formula; space group; method; result
MoPt3; C2/m, #12; DFT (r2SCAN); average volume per atom 15.2 Å³ per atom
Cd3ZnTe4; P-43m; r2SCAN and r2SCAN+rVV10; static dielectric constant ε0 10.5